{"formula": "Zr6C5O", "sg": "C2/m", "xc": "r²SCAN", "absorptive part of the interband relative permittivity at 3 eV": 8.9, "absorptive part of the interband relative permittivity at 5 eV": 10}
{"formula": "Na2In3Ge", "sg": "Cm", "xc": "r²SCAN", "absorptive part of the interband relative permittivity at 3 eV": 17, "absorptive part of the interband relative permittivity at 5 eV": 4.0}
{"formula": "tetragonal ZrCrP", "sg": "I4/mmm, No. 139", "xc": "r²SCAN", "absorptive part of the interband relative permittivity at 0.5 eV": 44, "absorptive part of the interband relative permittivity at 0.75 eV": 29, "absorptive part of the interband relative permittivity at 1 eV": 24, "absorptive part of the interband relative permittivity at 1.25 eV": 24, "absorptive part of the interband relative permittivity at 1.5 eV": 23, "absorptive part of the interband relative permittivity at 2 eV": 25}
{"formula": "monoclinic La₂ScZrAs₄", "sg": "P2/m, No. 10", "xc": "r²SCAN", "absorptive part of the interband relative permittivity at 0.5 eV": 2.2, "absorptive part of the interband relative permittivity at 0.75 eV": 0.96, "absorptive part of the interband relative permittivity at 1 eV": 2.0, "absorptive part of the interband relative permittivity at 1.25 eV": 6.6, "absorptive part of the interband relative permittivity at 1.5 eV": 6.9, "absorptive part of the interband relative permittivity at 2 eV": 12}
{"formula": "tetragonal ScPt₂Zn", "sg": "I4/mmm, No. 139", "xc": "r²SCAN", "absorptive part of the interband relative permittivity at 0.5 eV": 4.5, "absorptive part of the interband relative permittivity at 0.75 eV": 10, "absorptive part of the interband relative permittivity at 1 eV": 31, "absorptive part of the interband relative permittivity at 1.25 eV": 30, "absorptive part of the interband relative permittivity at 1.5 eV": 28, "absorptive part of the interband relative permittivity at 2 eV": 20}
{"formula": "Zr6RhAl2", "sg": "P-62m", "xc": "r²SCAN", "absorptive part of the interband relative permittivity at 0.5 eV": 55, "absorptive part of the interband relative permittivity at 0.75 eV": 36, "absorptive part of the interband relative permittivity at 1 eV": 26, "absorptive part of the interband relative permittivity at 1.25 eV": 22, "absorptive part of the interband relative permittivity at 1.5 eV": 23, "absorptive part of the interband relative permittivity at 2 eV": 23}
{"formula": "tetragonal Ni₅Pd₄", "sg": "I4/mmm, No. 139", "xc": "r²SCAN", "absorptive part of the interband relative permittivity at 3 eV": 10, "absorptive part of the interband relative permittivity at 5 eV": 4.9}
{"formula": "Hf4Zr5", "sg": "I4/mmm", "xc": "r²SCAN", "absorptive part of the interband relative permittivity at 0.5 eV": 29, "absorptive part of the interband relative permittivity at 0.75 eV": 28, "absorptive part of the interband relative permittivity at 1 eV": 33, "absorptive part of the interband relative permittivity at 1.25 eV": 28, "absorptive part of the interband relative permittivity at 1.5 eV": 24, "absorptive part of the interband relative permittivity at 2 eV": 15}
{"formula": "orthorhombic Hf₃TaC₄", "sg": "Cmmm, No. 65", "xc": "r²SCAN", "absorptive part of the interband relative permittivity at 3 eV": 11, "absorptive part of the interband relative permittivity at 5 eV": 10}
{"formula": "orthorhombic GaZr₆N₄", "sg": "Cmcm, No. 63", "xc": "r²SCAN", "absorptive part of the interband relative permittivity at 0.5 eV": 64, "absorptive part of the interband relative permittivity at 0.75 eV": 46, "absorptive part of the interband relative permittivity at 1 eV": 37, "absorptive part of the interband relative permittivity at 1.25 eV": 30, "absorptive part of the interband relative permittivity at 1.5 eV": 27, "absorptive part of the interband relative permittivity at 2 eV": 16}
{"formula": "orthorhombic WMo₅Rh₆", "sg": "Cmmm, No. 65", "xc": "r²SCAN", "absorptive part of the interband relative permittivity at 3 eV": 29, "absorptive part of the interband relative permittivity at 5 eV": 11}
{"formula": "monoclinic Po₂Se₃", "sg": "C2/m, No. 12", "xc": "r2SCAN+rVV10", "absorptive part of the interband relative permittivity at 3 eV": 15, "absorptive part of the interband relative permittivity at 5 eV": 1.9}
{"formula": "orthorhombic ordered MgIn₀.₅Al₀.₅", "sg": "Pmmm, No. 47", "xc": "r²SCAN", "absorptive part of the interband relative permittivity at 3 eV": 7.5, "absorptive part of the interband relative permittivity at 5 eV": 1.2}
{"formula": "tetragonal ordered Zr₀.₅Ti₁.₅Ru", "sg": "P4/mmm, No. 123", "xc": "r²SCAN", "absorptive part of the interband relative permittivity at 0.5 eV": 58, "absorptive part of the interband relative permittivity at 0.75 eV": 46, "absorptive part of the interband relative permittivity at 1 eV": 33, "absorptive part of the interband relative permittivity at 1.25 eV": 36, "absorptive part of the interband relative permittivity at 1.5 eV": 36, "absorptive part of the interband relative permittivity at 2 eV": 31}
{"formula": "monoclinic Ba₃Mg₂P₄", "sg": "C2/m, No. 12", "xc": "r2SCAN+rVV10", "absorptive part of the interband relative permittivity at 3 eV": 8.5, "absorptive part of the interband relative permittivity at 5 eV": 7.8}
{"formula": "hexagonal ScCo₃B₂", "sg": "P6/mmm, No. 191", "xc": "r²SCAN", "absorptive part of the interband relative permittivity at 0.5 eV": 64, "absorptive part of the interband relative permittivity at 0.75 eV": 36, "absorptive part of the interband relative permittivity at 1 eV": 33, "absorptive part of the interband relative permittivity at 1.25 eV": 34, "absorptive part of the interband relative permittivity at 1.5 eV": 28, "absorptive part of the interband relative permittivity at 2 eV": 19}